Computed values

r²SCAN predicts that Al₃Y₄Li (Im3̄m) has a ratio of the second-greatest to the greatest of the three principal plasma energies of 1, a share of sunlight that a flat surface absorbs of 48 %, a transmittance of daylight through a film 10 nm thick of 23 %, a plasmonic quality −ε1/ε2 at 633 nm of 0.04, a reflectance at 633 nm of 58 % and a contrast of the reflectance between polarisations at 633 nm of 0 points.